First-principles data

Formula & Symmetry & Method & Remark & Result \\
\hline
Nd$_2$GeBr$_2$ & P-3m1 & r²SCAN+rVV10 & - & density 5.52 g/cm³; energy above competing phases -11 meV/atom \\
U2PdGa3 & Cm & DFT (r2SCAN) & - & density 10.73 g/cm³; energy above competing phases 29 meV/atom; cohesive energy 4.38 eV/atom; states at Fermi level 0.83 per eV per atom \\
NbGe$_6$ & P6/mmm & DFT (r2SCAN) & - & density 6.55 g/cm³; energy above competing phases 430 meV/atom; cohesive energy 3.95 eV/atom; states at Fermi level 0.46 per eV per atom \\
Gd$_4$BC$_2$Br$_3$ & P2$_1$/m & DFT (r2SCAN) & - & density 7.01 g/cm³ \\
RbAg$_3$In$_2$ & Cmcm & DFT (r2SCAN) & - & density 6.68 g/cm³; energy above competing phases 45 meV/atom; cohesive energy 2.45 eV/atom; states at Fermi level 0.31 per eV per atom \\
CoNi$_2$P & Pnma & r²SCAN+rVV10 & - & density 7.91 g/cm³; energy above competing phases 93 meV/atom; cohesive energy 4.92 eV/atom; states at Fermi level 0.38 per eV per atom \\
TiZrSi2 & C2/m & DFT (r2SCAN) & - & density 4.959 g/cm³; mean distance to the nearest neighbour 2.697 Å; lattice constant a 5.835 Å; lattice constant b 7.700 Å; lattice constant c 2.955 Å; β of the conventional cell 99.95 ° \\
Cs$_2$NaSb & Cmcm & r²SCAN+rVV10 & - & density 3.63 g/cm³; energy above competing phases 18 meV/atom; cohesive energy 1.93 eV/atom \\
HfCo$_3$Zn$_2$ & P4/mmm & DFT (PBEsol) & - & density 10.73 g/cm³; mean distance to the nearest neighbour 2.519 Å; lattice constant a 3.006 Å; lattice constant c 8.324 Å; mean distance from the Hf site to its 8 nearest neighbours 2.610 Å \\
BiFeO$_4$ & I4$_1$/a & r²SCAN+U & - & density 7.93 g/cm³ \\
amorphous B$_{0.61}$Si$_{0.39}$O$_{1.7}$ & - & r²SCAN+rVV10 & a learned potential made the glass & density 1.972 g/cm³; Young's modulus 36.664 GPa; mean coordination of the cations 3.389; mean bond length 1.483 Å; formation energy -2.712 eV/atom \\
NbAl2C3 & P21/c & r²SCAN+rVV10 & - & density 4.34 g/cm³; energy above competing phases 292 meV/atom; cohesive energy 6.29 eV/atom; states at Fermi level 0.20 per eV per atom \\